First-principles data

| crystal | symmetry | theory | result |
|---|---|---|---|
| KAgF4 | I4/mcm | r²SCAN | Cv (T = 50 K) 41.4 J/(mol K); Cv (T = 100 K) 78.6 J/(mol K); Cv (T = 200 K) 114.0 J/(mol K); Cv (T = 298 K) 129.6 J/(mol K); Cv (T = 600 K) 143.4 J/(mol K); Cv (T = 1000 K) 147.6 J/(mol K) |
| Ti3VCo4 intermetallic | P4/mmm | r²SCAN | E_hull 4 meV atom⁻¹; cohesive energy (E_coh) 5.04 eV atom⁻¹; D(E_F) 0.52 per eV per atom; Sommerfeld parameter γ from the bare DOS at E_F 9.84 mJ/(mol K²); volumetric mass density 6.87 g/cm3 |